Computed values

Compound; Symmetry; Method; Result
In2Ga5AlN8; P3m1; GFN1-xTB (tight binding); "cell volume V 221.9 Å³; number of formula units Z 1"
Sr4Ca2SnGeTe8; C2/m; hybrid DFT (HSE06); "cell volume V 1100 Å³; number of formula units Z 2; volume per atom 34.37 Å³"
α-As2Te3; -; SCAN+rVV10; unit cell volume (Z = 4) 571.4 Å³
TlSr2Nb3O10; P4/mmm; r2SCANh; "cell volume V (16 atoms) 232.8 Å³; volume per atom 14.55 Å³"
MgAl; R-3m; DFT (PBEsol); "unit cell volume (hexagonal axes) 114.7 Å³; number of atoms in the cell 6"
GaPO4; I-4; DFT (PBEsol); unit cell volume (Z = 2) 180.8 Å³
TaNbRu6; P4/mmm; AM05; "cell volume 113.7 Å³; number of formula units Z 1; volume per atom 14.21 Å³"
AgNiPS4; P42/mbc; r2SCAN+rVV10; unit cell volume (Z = 4) 583.8 Å³